ordered Ga0.25Al0.75N (Pm, #6), Mn(Ga) defect by the study of a defect (r2SCAN, along one configuration coordinate) -> full width at half height of the defect luminescence band at 300 K 0.54 eV, HR factor of the defect 8.5
Cu2GeO3 (Cc, #9), Y(Ge) defect by the study of a defect (r2SCAN, along one configuration coordinate) -> full width at half height of the defect luminescence band at 300 K 0.24 eV